First-principles data

r²SCAN predicts that LiCu6O8 (Fm-3m) has a shear modulus of 38 GPa and a Young's modulus of 105 GPa.
r²SCAN predicts that rhombohedral La3Sc2 (R-3m, #166) has a shear modulus of 20.1 GPa, a Young's modulus of 49.5 GPa, a Poisson ratio of 0.23, a density of 5.27 g/cm³, a hydrostatic bulk modulus of 30.6 GPa and a universal anisotropy index of 1.8.